First-principles data

Mo(110) (Im-3m) deposited on ZrO2(100) (P42/nmc); r²SCAN+rVV10; shortest distance across: 2.22 Å; interface dipole: 1.94 eV
ZrGe2(010) (Cmcm) deposited on Ti2AlN(0001) (P63/mmc); r²SCAN+rVV10; shortest distance across: 2.62 Å
SiO2(100) (I-42d) deposited on MgSc2S4(100) (Fd-3m); r²SCAN+rVV10; shortest distance across: 1.82 Å
I4/mmm Ca4Bi2O(001) on P41212 SiO2(001); r²SCAN+rVV10; shortest distance across: 2.14 Å; interface dipole: -2.03 eV
TaGe2(0001) (P6222) deposited on BaSnF6(11-20) (R-3); r²SCAN+rVV10; shortest distance across: 1.94 Å; interface dipole: -0.655 eV
RuB2(001) (Pmmn) deposited on WS2(0001) (P63/mmc); r²SCAN+rVV10; shortest distance across: 2.37 Å; interface dipole: -0.713 eV
Sc2C(0001) (P-3m1) deposited on Si3N4(10-10) (P63/m); r²SCAN+rVV10; shortest distance across: 2.15 Å; interface dipole: -0.815 eV
TmAu(111) (Pm-3m) deposited on Bi2GeTe4(0001) (R-3m); r²SCAN+rVV10; shortest distance across: 2.99 Å
CoS2(100) (Pa-3) deposited on Ca2GeO4(010) (Pnma); r²SCAN+rVV10; shortest distance across: 2.14 Å; interface dipole: 0.96 eV
C(100) (Fd-3m) deposited on GaN(11-20) (P63mc); r²SCAN+rVV10; shortest distance across: 1.28 Å
Nb(100) (Im-3m) deposited on HfO2(010) (Pbca); r²SCAN+rVV10; shortest distance across: 2.10 Å; interface dipole: -0.08 eV
GeO2(10-11) (P3121) deposited on MgF2(100) (P42/mnm); r²SCAN+rVV10; shortest distance across: 1.77 Å
TiN(100) (Fm-3m) deposited on FeAs2(101) (Pnnm); r²SCAN+rVV10; shortest distance across: 1.95 Å; interface dipole: -1.75 eV
I41md NbP(103) on I-42m Cu2ZnGeSe4(101); r²SCAN+rVV10; shortest distance across: 2.30 Å; interface dipole: -0.27 eV
TiIr3(110) (Pm-3m) deposited on SnO2(100) (P42/mnm), lattice match 2; r²SCAN+rVV10; shortest distance across: 1.92 Å; interface dipole: -1.77 eV
NiAl(110) (Pm-3m) deposited on Ag2O(110) (Pn-3m); r²SCAN+rVV10; shortest distance across: 1.78 Å; interface dipole: 0.76 eV